La4RhAg3 (space group Pmm2) | r2SCAN | volume 28 Å³ per atom
ZnMoF6 (space group P-31c) | r2SCAN+U shifted to the HSE06 gap | theoretical onset above band gap 2.24 eV | onset of direct absorption at 10 per μm 5.45 eV | direct absorption at 589 nm 0.00 per μm | efficiency of an ideal solar cell 0.5 μm thick by direct absorption 0.5 %
In5GaP6 (space group C2), (100) surface, thickness t = 18.5 Å | r2SCAN | surface electron affinity 4.0 eV
LiHgPu2O8 (space group Cmmm) | r2SCAN+U | net magnetic moment 0.2 μB per atom